Computed values

DFT-LDA run on MgZr₃N (Pmmm, #47), -3.6% uniaxial strain along [100], other dimensions held finished: N(E) within ~0.2 eV of E_F = 0.670 states/eV per atom
DFT-LDA run on Ni₂AsSe₂, 2D sheet, two layers, parallel, Se over As finished: N(E) within ~0.2 eV of E_F = 0.551 states/eV per atom
AM05 run on SrCuP (P6₃/mmc, #194), on the lattice of BaCuP finished: N(E) within ~0.2 eV of E_F = 0.176 states/eV per atom
LDA+U+SOC run on CaMgAgY (F-43m) finished: N(E) within ~0.2 eV of E_F = 0.729 states/eV per atom
DFT (PBEsol) run on (110)-oriented CoNi₂Te₂ surface (Ibam, #72), 10.3 Å film finished: N(E) within ~0.2 eV of E_F = 0.751 states/eV per atom
HSE03 run on Nb₅Pt₃ (Cmmm, #65) finished: N(E) within ~0.2 eV of E_F = 0.638 states/eV per atom
TM run on CdPbAsSb (Cc, #9) finished: N(E) within ~0.2 eV of E_F = 0.081 states/eV per atom
SOGGA run on La2Pd3ZnSb4 (P-4m2) finished: N(E) within ~0.2 eV of E_F = 0.356 states/eV per atom